Simulation summary

- tetragonal Mg₂RhIn (space group I4̄m2, No. 119): DFT (r2SCAN) plasma frequency 5.04 eV, square root of the mean-square Fermi velocity 7.20 ×10⁵ m/s, resistivity–mean free path product (ρλ) 14.2 ×10⁻¹⁶ Ω m², lowest Drude plasma frequency 4.13 eV, ħω_p (max) 5.44 eV, ρ_0λ along the best axis 12.8 ×10⁻¹⁶ Ω m²
- tetragonal ZrNb₂Al₂ (space group P4/mbm, No. 127): DFT (r2SCAN) plasma frequency 4.06 eV, square root of the mean-square Fermi velocity 4.42 ×10⁵ m/s, resistivity–mean free path product (ρλ) 13.6 ×10⁻¹⁶ Ω m², lowest Drude plasma frequency 2.77 eV, ħω_p (max) 5.84 eV, ρ_0λ along the best axis 6.79 ×10⁻¹⁶ Ω m²
- tetragonal Sc₂Ni₂Pt (space group P4/mbm, No. 127): DFT (r2SCAN) plasma frequency 3.92 eV, square root of the mean-square Fermi velocity 3.91 ×10⁵ m/s, resistivity–mean free path product (ρλ) 13.3 ×10⁻¹⁶ Ω m², lowest Drude plasma frequency 3.86 eV, ħω_p (max) 4.05 eV, ρ_0λ along the best axis 13.0 ×10⁻¹⁶ Ω m²
- monoclinic Sr₂AgAu₆Si (space group C2/m, No. 12): DFT (r2SCAN) plasma frequency 4.00 eV, square root of the mean-square Fermi velocity 6.35 ×10⁵ m/s, resistivity–mean free path product (ρλ) 20.8 ×10⁻¹⁶ Ω m², lowest Drude plasma frequency 3.03 eV, ħω_p (max) 4.82 eV, ρ_0λ along the best axis 15.4 ×10⁻¹⁶ Ω m²
- Y3Cu2In3 (space group P-62m): DFT (r2SCAN) plasma frequency 4.17 eV, square root of the mean-square Fermi velocity 5.45 ×10⁵ m/s, resistivity–mean free path product (ρλ) 16.0 ×10⁻¹⁶ Ω m², lowest Drude plasma frequency 3.25 eV, ħω_p (max) 5.57 eV, ρ_0λ along the best axis 9.10 ×10⁻¹⁶ Ω m²
- rhombohedral Hf₃Co₈Pd (space group R3m, No. 160): DFT (r2SCAN) plasma frequency 2.35 eV, square root of the mean-square Fermi velocity 1.85 ×10⁵ m/s, resistivity–mean free path product (ρλ) 22.6 ×10⁻¹⁶ Ω m², lowest Drude plasma frequency 2.21 eV, ħω_p (max) 2.42 eV, ρ_0λ along the best axis 22.0 ×10⁻¹⁶ Ω m²
- hexagonal Mg₂Ir₃Zn (space group P6₃/mmc, No. 194): DFT (r2SCAN) plasma frequency 2.65 eV, square root of the mean-square Fermi velocity 2.65 ×10⁵ m/s, resistivity–mean free path product (ρλ) 20.5 ×10⁻¹⁶ Ω m², lowest Drude plasma frequency 1.65 eV, ħω_p (max) 3.03 eV, ρ_0λ along the best axis 16.2 ×10⁻¹⁶ Ω m²
- IrPd4Al5 (space group P4/mmm): DFT (r2SCAN) plasma frequency 6.16 eV, square root of the mean-square Fermi velocity 8.68 ×10⁵ m/s, resistivity–mean free path product (ρλ) 11.6 ×10⁻¹⁶ Ω m², lowest Drude plasma frequency 5.97 eV, ħω_p (max) 6.25 eV, ρ_0λ along the best axis 10.9 ×10⁻¹⁶ Ω m²
- La4SnCSb (space group Cmcm): DFT (r2SCAN) plasma frequency 1.86 eV, square root of the mean-square Fermi velocity 2.87 ×10⁵ m/s, resistivity–mean free path product (ρλ) 43.5 ×10⁻¹⁶ Ω m², lowest Drude plasma frequency 1.37 eV, ħω_p (max) 2.21 eV, ρ_0λ along the best axis 30.7 ×10⁻¹⁶ Ω m²
- tetragonal Tb₃Al₂ (space group P4₂/mnm, No. 136): DFT (r2SCAN) plasma frequency 1.16 eV, square root of the mean-square Fermi velocity 1.43 ×10⁵ m/s, resistivity–mean free path product (ρλ) 57.2 ×10⁻¹⁶ Ω m², lowest Drude plasma frequency 1.09 eV, ħω_p (max) 1.30 eV, ρ_0λ along the best axis 49.8 ×10⁻¹⁶ Ω m²
- tetragonal Ti₁₂RhGa₃ (space group P4/mmm, No. 123): DFT (r2SCAN) plasma frequency 1.73 eV, square root of the mean-square Fermi velocity 1.46 ×10⁵ m/s, resistivity–mean free path product (ρλ) 26.3 ×10⁻¹⁶ Ω m², lowest Drude plasma frequency 1.40 eV, ħω_p (max) 1.87 eV, ρ_0λ along the best axis 21.9 ×10⁻¹⁶ Ω m²
- monoclinic Mg₃Ga₄Al₂ (space group C2/m, No. 12): DFT (r2SCAN) plasma frequency 4.90 eV, square root of the mean-square Fermi velocity 8.19 ×10⁵ m/s, resistivity–mean free path product (ρλ) 18.2 ×10⁻¹⁶ Ω m², lowest Drude plasma frequency 3.65 eV, ħω_p (max) 5.59 eV, ρ_0λ along the best axis 14.3 ×10⁻¹⁶ Ω m²
- Sc5Co4In (space group P4/mmm): DFT (r2SCAN) plasma frequency 3.75 eV, square root of the mean-square Fermi velocity 5.20 ×10⁵ m/s, resistivity–mean free path product (ρλ) 20.3 ×10⁻¹⁶ Ω m², lowest Drude plasma frequency 3.10 eV, ħω_p (max) 4.04 eV, ρ_0λ along the best axis 16.6 ×10⁻¹⁶ Ω m²
- hexagonal Nb₄GaAlC₂ (space group P6̄m2, No. 187): DFT (r2SCAN) plasma frequency 4.58 eV, square root of the mean-square Fermi velocity 5.25 ×10⁵ m/s, resistivity–mean free path product (ρλ) 13.6 ×10⁻¹⁶ Ω m², lowest Drude plasma frequency 2.41 eV, ħω_p (max) 5.34 eV, ρ_0λ along the best axis 10.2 ×10⁻¹⁶ Ω m²
- orthorhombic MgNbB₄ (space group Immm, No. 71): DFT (r2SCAN) plasma frequency 5.30 eV, square root of the mean-square Fermi velocity 7.34 ×10⁵ m/s, resistivity–mean free path product (ρλ) 13.3 ×10⁻¹⁶ Ω m², lowest Drude plasma frequency 3.98 eV, ħω_p (max) 6.13 eV, ρ_0λ along the best axis 10.1 ×10⁻¹⁶ Ω m²
- orthorhombic Ni₂PdSb (space group Pmmn, No. 59): DFT (r2SCAN) plasma frequency 5.36 eV, square root of the mean-square Fermi velocity 4.90 ×10⁵ m/s, resistivity–mean free path product (ρλ) 8.68 ×10⁻¹⁶ Ω m², lowest Drude plasma frequency 4.92 eV, ħω_p (max) 5.85 eV, ρ_0λ along the best axis 7.48 ×10⁻¹⁶ Ω m²